Calculated properties

diffusion Monte Carlo on cohesion (with LDA's fixed nodes, against r2SCAN+rVV10) run on ClF3 (chlorine trifluoride) [Pnma] finished: change in cohesive energy on going from DFT to diffusion QMC = -0.26 eV/atom